Computed values

Calculations on Ge2Bi2Se5 in R3m with rev-vdW-DF2 yield a volume of the unit cell (hexagonal axes) of 745.0 Å³ and a number of formula units Z of 3.
With DFT (PBEsol), we obtain for Cu2CoSnS4 in Fmm2 a volume of the unit cell of 595.8 Å³ and a number of formula units Z of 4.
With PET-OMAD-S (machine-learned potential), we obtain for Zn4InHg3Al4 in I4mm a volume of the unit cell of 442.9 Å³, a number of atoms in the cell of 24 and a volume per atom of 18.46 Å³.
With r²SCAN+rVV10, we obtain for Ag3ScO3 in P2_1/m a volume of the unit cell (Z = 2) of 196.8 Å³.